First-principles data

We ran r2SCAN on monoclinic CuTa3S6 (space group C2/m, monoclinic) and found that its unit cell volume (Z = 4) is 779.6 Å³. We ran r2SCAN on tetragonal La6Co13Bi (space group I4/mcm, tetragonal) and found that its unit cell volume is 1533 Å³ and its number of atoms in the cell is 80. When triclinic GaSnTaO6 (space group P-1, triclinic) is calculated with r2SCAN+rVV10, the unit cell volume (Z = 2) is 198.5 Å³ and the volume per atom is 11.03 Å³. We ran r2SCAN on 9R-barium germanate (space group R-3m, rhombohedral) and found that its unit cell volume (hexagonal axes) is 587.7 Å³ and its number of formula units Z is 9. We ran LDA on cubic ZnCd3O4 (space group P-43m, cubic) and found that its unit cell volume is 116.2 Å³, its number of formula units Z is 1 and its volume per atom is 14.53 Å³. When rhombohedral AlB6As7 (space group R3, rhombohedral) is calculated with PET-OMat-S (machine-learned potential), the unit cell volume (hexagonal axes, Z = 3) is 638.7 Å³. When alpha-lithium aluminate (space group R-3m, rhombohedral) is calculated with PBEsol, the unit cell volume (hexagonal axes) is 96.59 Å³, the number of atoms in the cell is 12 and the volume per atom is 8.049 Å³. We ran r2SCAN+rVV10 on tetragonal CsLa2I5 (space group P4/mbm, tetragonal) and found that its unit cell volume is 660.2 Å³, its number of atoms in the cell is 16 and its volume per atom is 41.26 Å³. We ran r2SCAN+rVV10 on monoclinic K2BaI4 (space group C2/m, monoclinic) and found that its unit cell volume is 684.5 Å³, its number of formula units Z is 2 and its volume per atom is 48.89 Å³. When L10 NiPt is calculated with MEAM (force field), the unit cell volume is 25.99 Å³ and the number of atoms in the cell is 2. We ran r2SCAN+D3 on YSi2 (space group P6/mmm) and found that its unit cell volume is 56.25 Å³, its number of atoms in the cell is 3 and its volume per atom is 18.75 Å³. We ran HSE06 on CsVAsPS7 (space group P1) and found that its unit cell volume (Z = 1) is 304.6 Å³. We ran rVV10 on monoclinic Pt4Se3S5 (space group Pm, monoclinic) and found that its unit cell volume is 250.6 Å³ and its number of formula units Z is 1. When orthorhombic InGaP2 (space group Pmn21, orthorhombic) is calculated with PBE+D3(BJ), the unit cell volume is 183.4 Å³ and the number of formula units Z is 2. We ran LDA on cubic Zn3CdSn8 (space group Pm-3m, cubic) and found that its unit cell volume is 295.0 Å³ and its number of formula units Z is 1. We ran r2SCAN on Li2SnBr4Cl2 (space group I4/mmm) and found that its unit cell volume is 527.7 Å³ and its number of formula units Z is 2. We ran r2SCAN on Ca3Hg2In (space group P4/mmm) and found that its unit cell volume is 162.7 Å³ and its number of atoms in the cell is 6. When cubic SrScO3 (space group Pm-3m, cubic) is calculated with SCAN, the unit cell volume (5 atoms) is 68.92 Å³ and the volume per atom is 13.78 Å³. We ran PBE on ε-iron monosilicide and found that its unit cell volume (8 atoms) is 88.96 Å³. We ran LDA on Pd (space group Fm-3m) and found that its unit cell volume (4 atoms) is 56.60 Å³. When Ru3Co (space group P-6m2) is calculated with PET-OMat-S (machine-learned potential), the unit cell volume (4 atoms) is 52.40 Å³. We ran PBE on U2ZrP3 (space group I4/mmm) and found that its unit cell volume (12 atoms) is 244.9 Å³ and its volume per atom is 20.41 Å³. When rhombohedral CsAsF6 (cesium hexafluoroarsenate) (space group R-3, rhombohedral) is calculated with r2SCAN, the unit cell volume (hexagonal axes) is 407.5 Å³ and the number of atoms in the cell is 24. When hexagonal SrAgSn (space group P-6m2, hexagonal) is calculated with LDA, the unit cell volume is 76.45 Å³ and the number of atoms in the cell is 3.